Calculated properties

According to r2SCAN, Rb₂AgYF₆ in I4/m, tetragonal has a ρ_calc of 4.34 g/cc, a formation energy with respect to competing phases of 39 meV/atom and an atomization energy per atom of 4.57 eV/atom. According to r2SCAN, Ca₅Ti₃F₁₆ in R-3m, rhombohedral has a ρ_calc of 3.57 g/cc and a formation energy with respect to competing phases of 32 meV/atom.